Calculated properties

r²SCAN gives trigonal ZnThN2 [P3m1, #156] a unit cell volume of 62.32 Å³ and a number of atoms in the cell of 4. MACE-MPA-0 (machine-learned potential) predicts that trigonal HfZrTiSe6 [P3m1, #156] has a unit cell volume of 192.3 Å³ and a number of formula units Z of 1. HSE06+D3(BJ) predicts that trigonal Ag2Ga2STe3 [P3m1, #156] has a cell volume of 202.0 Å³ and a number of formula units Z of 1. vdW-DF3-opt2 predicts that hexagonal WMoVC3 [P-6, #174] has a volume of the unit cell (Z = 1) of 59.84 Å³. r²SCAN gives rhombohedral BaGe7P12 [R-3, #148] a volume of the unit cell (hexagonal axes, Z = 3) of 1311 Å³ and a volume per atom of 21.85 Å³. HSE06+D3 predicts that rhombohedral Hf4BiN2 [R-3m, #166] has a cell volume V (hexagonal axes, 21 atoms) of 339.6 Å³. PBE gives tetragonal Pb3ZrTi2O9 [P4mm, #99] a conventional cell volume of 215.5 Å³ and a number of formula units Z of 1. r²SCAN predicts that orthorhombic CsLiGd2O4 [Cmcm, #63] has a volume of the unit cell of 505.0 Å³, a number of formula units Z of 4 and a volume per atom of 15.78 Å³.